Simulation summary

formula & space group & method & remark & magnetic moment [μB per formula unit] \\
\hline
Co$_{2}$NbYGe$_{4}$ & Immm & r²SCAN & - & 0.00 \\
CrHfSi$_{2}$C$_{4}$ & P3m1 & GGA-PBEsol & another spin order may be lower & 1.82 \\
Pd$_{4}$Co$_{2}$Fe$_{3}$Mn & Pmm2 & GGA-PBEsol & doubtful: a reported test of magnetic order or of stability may not show what is said of it; another spin order may be lower & 10.30 \\
W2CoPt2Ni & P4mm & DFT-LDA & another spin order may be lower & 2.06 \\
BiLaCaSrO$_{6}$ & Pc & r2SCAN+rVV10 & - & 0.00 \\
Mg$_{3}$Sr$_{2}$H$_{10}$ & C2/m & r²SCAN & - & 0.00 \\
Be8Sn7GeAs12P4 & P1 & r2SCANh & - & 0.00 \\
Os$_{5}$NiW$_{4}$ & Amm2 & r²SCAN & - & 0.00 \\
Ni$_{3}$PtCo$_{2}$ & Amm2 & GGA-PBEsol & another spin order may be lower & 5.88 \\
Ni23Ge6Se4 & C222 & r²SCAN & the magnetic order is undecided & 0.00 \\
TiLaLiO$_{4}$ & I$\bar{4}$ & r²SCAN & - & 0.00 \\
CsPbScO4 & P21/m & r2SCAN+rVV10 & - & 0.00 \\